formula & space group & system & method & remark & result \\
\hline
Heusler Rh2HfAl & - & - & r²SCAN & - & volume dependence of the magnetic moment, ∂ln m/∂ln V 9.90; bulk modulus B 202 GPa \\
Sc3TeS & P21/m & - & r²SCAN & - & mean atoms-in-molecules (AIM) charge on Sc 1.14 e; mean atoms-in-molecules (AIM) charge on Te -1.62 e; mean atoms-in-molecules (AIM) charge on S -1.81 e \\
Ca5MnS6 & C2/m, #12 & - & r²SCAN & - & electron mass 3° off the ab-plane normal 0.62 m_0; m_e* perpendicular to that axis 0.53 m_0 \\
amorphous Ge21In20P12Se47 & - & - & r²SCAN with HSE06's shift & a learned potential made the glass & refractive index at a wavelength of 1550 nm 3.319 \\
HfTi2C & R-3m, #166 & - & r²SCAN & - & imaginary part of the interband dielectric function at 3 eV 14; imaginary part of the interband dielectric function at 5 eV 6.6 \\
Ba3Pd4Sn4 & Immm & - & r²SCAN & - & density of states at the Fermi energy 0.58 per eV per atom \\
CuAlGeS4 & I-4, #82 & F dopant on a S site & HSE & - & donor level (+/0) above E_v 1.23 eV; donor level (+/0) below E_c 1.75 eV; acceptor level (0/−) above E_v 1.53 eV; acceptor level (0/−) below E_c 1.44 eV \\
Si2Ge3C & Imm2, #44 & +1.5% shear strain between [010] and [100] & r²SCAN & - & lowest zone-center optical phonon frequency (negative if imaginary) 106.2 1/cm \\
CsH2As & C2 & - & DFT-LDA & - & mean clamped-ion dielectric constant 4.235; static refractive index n(0) averaged over directions 2.058; lowest zone-center optical phonon frequency (negative if imaginary) 61.23 1/cm \\
TlHF2 & P63/mmc, #194 & - & Hartree-Fock & - & lowest zone-center optical phonon frequency (negative if imaginary) -303.8 1/cm \\
MgGa2O4 & Cmcm & - & SG4 & - & lowest zone-center optical phonon frequency (negative if imaginary) 51.65 1/cm \\
FeBi2F8 & C2/m & +1.5% biaxial strain in the (001) plane & PBEsol+DMFT & - & maximum PM-phase persistent d-shell moment 3.921 μ_B; max. instantaneous d moment 3.931 μ_B \\